When Mn3Mo3O8 in R3m is calculated with DFT-r2SCAN, the unit cell volume (hexagonal axes, Z = 3) is 480.9 Å³.
We ran DFT-PBEsol on Ca3BN3 in P4/mmm and found that its unit cell volume (7 atoms) is 100.3 Å³.